Simulation summary

Compound	Space group	Method	Result
tetragonal Li$_{2}$TlAlO$_{4}$	No. 121	r2SCAN shifted to the HSE06 gap	refractive index in the long-wavelength limit 1.91; electronic dielectric constant 3.64; n at 589 nm 1.98; birefringence Δn at long wavelengths 0.061; birefringence at 589 nm 0.059; Abbe number 15
rhombohedral MoTeSe	No. 160	r2SCAN+rVV10 shifted to the HSE06 gap	refractive index in the long-wavelength limit 3.78; electronic dielectric constant 14.3; n at 589 nm 4.58; birefringence Δn at long wavelengths 0.795; birefringence at 589 nm 1.095; direct optical absorption onset E$_{onset}$ at 1 μm⁻¹ 1.68 eV
monoclinic KBe$_{2}$P$_{3}$O$_{10}$	No. 15	r2SCAN shifted to the HSE06 gap	refractive index in the long-wavelength limit 1.53; electronic dielectric constant 2.33; n at 589 nm 1.53; birefringence Δn at long wavelengths 0.007; birefringence at 589 nm 0.007; Abbe number 92
monoclinic Hg$_{7}$P$_{4}$Br$_{6}$	No. 14	r2SCAN+rVV10 shifted to the HSE06 gap	refractive index in the long-wavelength limit 2.64; electronic dielectric constant 6.97; n at 589 nm 2.90; birefringence Δn at long wavelengths 0.089; birefringence at 589 nm 0.147; direct optical absorption onset E$_{onset}$ at 1 μm⁻¹ 2.68 eV